DFT results

compound; space group; system; functional; isomer shift (IS) at the Ru site relative to Ru metal [mm/s]; e²qQ for Ru [mm/s]; Vzz at the Ru nucleus [×10²¹ V/m²]; (Vxx − Vyy)/Vzz at the Ru site
Ru2ZrIn; No. 123; 99Ru Mössbauer spectrum; r2SCAN meta-GGA; -0.45; -0.45; -5.87; 0.05